formula  symmetry  case  method  remark  result
Ti$_5$Al$_2$C$_3$ MAX phase  -  He$_{i}$  r2SCAN  -  E$_b$ of one added He atom -2.84 eV; change in cell volume induced by one extra helium atom 4.5 Å^3; ΔM$_{tot}$ of the cell on adding one He atom 0.00 Bohr magnetons
Ba$_3$InRu$_2$O$_9$  No. 194  He$_{i}$  r2SCAN  in a cell of 30 atoms  E$_b$ of one added He atom -1.35 eV; change in cell volume induced by one extra helium atom 4.8 Å^3